{"compound": "VSiC2", "space_group": "Pm, No. 6", "method": "GGA-PBEsol", "unit cell volume (Z = 5) [Å³]": 191.8}
{"compound": "ordered MoTiSi1.5Ge0.5", "space_group": "Pm, No. 6", "method": "GGA-PBE", "volume of the unit cell [Å³]": 122.9, "number of atoms in the cell": 8}
{"compound": "LaZrSi", "space_group": "P4/nmm", "method": "PET-MAD-S 1.6 (machine-learned potential)", "unit-cell volume (6 atoms) [Å³]": 148.5}
{"compound": "HfCd", "space_group": "P4/nmm, No. 129", "method": "r²SCAN", "cell volume (12 atoms) [Å³]": 256.7}
{"compound": "L12 TaAl3", "method": "DFT-LDA", "volume of the unit cell (Z = 1) [Å³]": 60.63}
{"compound": "ordered Mg0.5Zn0.5O", "space_group": "P4/mmm, No. 123", "method": "rigid-ion Morse (force field)", "conventional cell volume (4 atoms) [Å³]": 37.16}
{"compound": "Ca3Ni2Sn4", "space_group": "C2/m, No. 12", "method": "GGA-PBEsol", "unit cell volume [Å³]": 416.2, "number of atoms in the cell": 18, "volume per atom [Å³]": 23.12}
{"compound": "Y2O2(CN2)", "space_group": "P-3m1, No. 164", "method": "r²SCAN", "cell volume [Å³]": 97.37, "number of atoms in the cell": 7}
{"compound": "Nb2MoVO8", "space_group": "Cmm2, No. 35", "method": "GGA-PBEsol", "remark": "not the ground state", "unit cell volume (Z = 2) [Å³]": 263.8, "volume per atom [Å³]": 10.99}
{"compound": "Na3Ni2CoO6", "space_group": "C2/m, No. 12", "method": "r2SCAN+U", "cell volume [Å³]": 236.4, "number of atoms in the cell": 24}
{"compound": "Sc2CuAl3", "space_group": "R-3m", "method": "GGA-PBEsol", "conventional cell volume (hexagonal axes, Z = 3) [Å³]": 302.4, "volume per atom [Å³]": 16.80}
{"compound": "ThRuSb2", "space_group": "P4/nmm, No. 129", "method": "r²SCAN", "unit cell volume [Å³]": 193.5, "number of formula units Z": 2}
{"compound": "GaBAsSb", "space_group": "Pmm2, No. 25", "method": "PET-OMat-S (machine-learned potential)", "unit cell volume (4 atoms) [Å³]": 84.51, "volume per atom [Å³]": 21.13}
{"compound": "Sc2Mo3O12", "space_group": "Pbcn, No. 60", "method": "r²SCAN", "conventional cell volume (68 atoms) [Å³]": 1236}
{"compound": "AgCd2AlSe4", "space_group": "I-42m, No. 121", "method": "optB88-vdW", "volume of the unit cell (Z = 2) [Å³]": 443.7}
{"compound": "HfZrB2", "space_group": "Pmc21, No. 26", "method": "PET-MAD-S 1.6 (machine-learned potential)", "conventional cell volume [Å³]": 105.9, "number of formula units Z": 2}